Simulation summary

Ba2ZnSn2 in C2/m, No. 12 / r²SCAN / solar-weighted absorptance of an optically thick sample 50 % / visible light transmittance of a 10 nm film 19 % / spectral extent of optical hyperbolicity 0.00 eV / average interband dielectric loss factor ε″ over the 800–2500 nm band 15
tetragonal yttrium oxide fluoride, free carriers (electrons) / HSE06+SOC / S at carrier concentration 1e+18 cm⁻³ and T = 600 K -506 uV/K / S at carrier concentration 1e+19 cm⁻³ and T = 600 K -310 uV/K / S at carrier concentration 1e+20 cm⁻³ and T = 600 K -133 uV/K
BaYMnH6 in F-43m / HSEsol, of the electrons alone, at long wavelengths / optical birefringence 0.000 / refr. index 2.404
AgCuS6 in C2/m, No. 12, nanosheet, 1 layer / r²SCAN+D3(BJ) / mean nearest-neighbour distance 2.119 angstrom / thickness between the outermost atoms 5.473 angstrom / unit-cell parameter a 3.577 angstrom / b-axis lattice constant 6.718 angstrom
W(100) (Im-3m)/TiC(100) (Fm-3m), lattice match 2 / r²SCAN+rVV10 / ideal work of separation 5.98 J/m² / shortest interatomic distance across the interface 2.06 angstrom / ΔΦ (W relative to TiC) -0.270 eV
LiBaSrIrO6 in P4/nmm, No. 129 / r²SCAN (remark: the magnetic order is undecided) / magnetic moment per atom 0.0 μ_B/atom
ZnSnAs1.792Sb0.208 in I-42d, No. 122, random solid solution / HSE06 / calculated energy gap including spin-orbit interaction 0.56 eV / calculated band gap bowing parameter 0.76 eV
Ag2SiP2 in I-42d / r²SCAN / E_above_hull 0.0 meV atom⁻¹ / cohesive energy of the solid 3.55 eV atom⁻¹ / mass per unit volume 5.53 g/cm³